DFT (r2SCAN) predicts that tetragonal Ni3Ta has a pressure dependence ∂νi/∂P of the highest-frequency vibration of 2.1 cm-1/GPa, a Grüneisen parameter of the highest-frequency mode of 1.99, a minimum Grüneisen coefficient of vibrational modes with wavenumbers of at least 50 cm-1 of 1.79 and an elastic bulk modulus of 243 GPa.
DFT (r2SCAN) gives cubic perovskite SrNbO3 (Pm-3m) a pressure dependence ∂νi/∂P of the highest-frequency vibration of 8.2 cm-1/GPa, a Grüneisen parameter of the highest-frequency mode of 2.55, a minimum Grüneisen coefficient of vibrational modes with wavenumbers of at least 50 cm-1 of 0.34 and an elastic bulk modulus of 189 GPa.
DFT (r2SCAN) predicts that the strontium hafnium oxide Sr6HfO8 (No. 225) has a pressure dependence ∂νi/∂P of the highest-frequency vibration of 3.4 cm-1/GPa, a Grüneisen parameter of the highest-frequency mode of 0.55, a minimum Grüneisen coefficient of vibrational modes with wavenumbers of at least 50 cm-1 of 0.55 and an elastic bulk modulus of 94 GPa.
DFT (r2SCAN) gives O8P2RbTa (No. 12) a pressure dependence ∂νi/∂P of the highest-frequency vibration of 6.1 cm-1/GPa, a Grüneisen parameter of the highest-frequency mode of 0.11, a minimum Grüneisen coefficient of vibrational modes with wavenumbers of at least 50 cm-1 of -1.0 and an elastic bulk modulus of 24 GPa.
r2SCAN+U predicts that BaVO3 (P1) has a pressure dependence ∂νi/∂P of the highest-frequency vibration of -0.2 cm-1/GPa, a Grüneisen parameter of the highest-frequency mode of -0.04, a minimum Grüneisen coefficient of vibrational modes with wavenumbers of at least 50 cm-1 of -0.37 and an elastic bulk modulus of 121 GPa.
DFT (r2SCAN) predicts that tetragonal perovskite O3PbTi has a pressure dependence ∂νi/∂P of the highest-frequency vibration of -21.9 cm-1/GPa, a Grüneisen parameter of the highest-frequency mode of -1.22, a minimum Grüneisen coefficient of vibrational modes with wavenumbers of at least 50 cm-1 of -1.7 and an elastic bulk modulus of 41 GPa. When it is measured, the bulk modulus is 81.56 GPa.
r2SCAN+rVV10 gives Br9Cs5Nb2S4 (No. 71) a pressure dependence ∂νi/∂P of the highest-frequency vibration of 3.5 cm-1/GPa, a Grüneisen parameter of the highest-frequency mode of 0.10, a minimum Grüneisen coefficient of vibrational modes with wavenumbers of at least 50 cm-1 of 0.02 and an elastic bulk modulus of 16 GPa.
DFT (r2SCAN) gives GeNa2O6Te (No. 163) a pressure dependence ∂νi/∂P of the highest-frequency vibration of 5.3 cm-1/GPa, a Grüneisen parameter of the highest-frequency mode of 0.62, a minimum Grüneisen coefficient of vibrational modes with wavenumbers of at least 50 cm-1 of 0.51 and an elastic bulk modulus of 85 GPa.
DFT (r2SCAN) gives ordered Ga0.125Al0.875N (No. 8) a pressure dependence ∂νi/∂P of the highest-frequency vibration of 4.0 cm-1/GPa, a Grüneisen parameter of the highest-frequency mode of 1.11, a minimum Grüneisen coefficient of vibrational modes with wavenumbers of at least 50 cm-1 of -0.18 and an elastic bulk modulus of 209 GPa.